When Sn5PoTe4 (I4/m, #87) is calculated with r2SCAN+rVV10, the atomic volume is 32.1 Å³ per atom. We ran DFT (r2SCAN) on ordered Mg0.75Cd0.25O (Cmmm, #65) (at 15 GPa) and found that its atomic volume is 9.6 Å³ per atom.